NiPdSi2 (P2_1/m), Pd 3d core level, reference: palladium, in space group 225 | DFT-r2SCAN | electron binding energy with the Fermi level taken as zero: 337.67 eV | core-level ΔEb: 2.59 eV | initial-state shift: 1.86 eV | final-state relaxation component of ΔBE: 0.72 eV
YRuGa3 (Pm-3m), Ru 3d core level, reference: ruthenium, in space group 194 | DFT-r2SCAN | electron binding energy with the Fermi level taken as zero: 279.16 eV | core-level ΔEb: -0.84 eV | initial-state shift: -1.03 eV | final-state relaxation component of ΔBE: 0.19 eV